{"compound": "ordered Hf₀.₂₅Zr₀.₇₅(202̄1)", "space_group": "P6₃/mmc", "method": "DFT-r2SCAN", "E_vac − EF [eV]": 3.82}
{"compound": "CrB-type ZrPd(110)", "method": "r2SCAN+rVV10", "E_vac − EF [eV]": 4.34}